GGA-PBEsol predicts that AlSb on +1%-strained GaSb (cation first) has a strain magnitude in the barrier of 0.246 %. GGA-PBEsol predicts that In2PSb on +0.1%-strained GaSb (cation first) has a strain magnitude in the barrier of 1.30 %.